r2SCAN predicts that NiK2Cl4 [P4/mmm] has an entropy at 298.15 K of 256.55 J/(mol K).

r2SCAN predicts that NiSrGe2Si [I4mm] has an energy above the convex hull of 90 meV per atom, an E_coh of 4.22 eV/atom, a total DOS at the Fermi energy of 0.33 per eV per atom, a Sommerfeld parameter γ from the bare DOS at E_F of 3.95 mJ/(mol K²) and a density of 5.79 g/cm3.

PBEsol+DMFT predicts that AlRu2Si2 [P-3m1] has an electronic specific heat coefficient of 7.710 mJ/(mol K²).

r2SCAN gives ReNa2O3 [P6_3/mcm] a phonon entropy at 50 K of 10.2 J/(mol K), a phonon entropy at 100 K of 37.2 J/(mol K), a phonon entropy at 200 K of 94.2 J/(mol K), a phonon entropy at 298 K of 139.2 J/(mol K), a phonon entropy at 600 K of 231.0 J/(mol K) and a phonon entropy at 1000 K of 304.2 J/(mol K).